DFT results

DFT-PBE predicts that rock salt PrAs has a unit cell volume of 225.4 Å³ and a number of formula units Z of 4.
hybrid DFT (HSE06) gives Cd2STe in Pmn21 a unit cell volume of 240.0 Å³, a number of formula units Z of 2 and a volume per atom of 30.00 Å³.
MACE-MPA-0 (machine-learned potential) gives MoRu2Ni in P4/mmm a unit cell volume of 53.97 Å³ and a number of formula units Z of 1.
SevenNet-0 (machine-learned potential) gives LaSn in Cmcm a unit cell volume (8 atoms) of 260.5 Å³.
DFT (r2SCAN) predicts that LiBiTe2 in R-3m has a unit cell volume (hexagonal axes) of 359.4 Å³ and a number of formula units Z of 3.
r2SCAN+U+rVV10 predicts that W2HI2Br3 in Ama2 has a unit cell volume (Z = 4) of 999.0 Å³.
mBEEF gives KIO3 in Pmn2_1 a unit cell volume of 184.0 Å³ and a number of atoms in the cell of 10.
MS2 gives NiAs-type ScTe in P6_3/mmc a unit cell volume of 100.8 Å³, a number of formula units Z of 2 and a volume per atom of 25.20 Å³.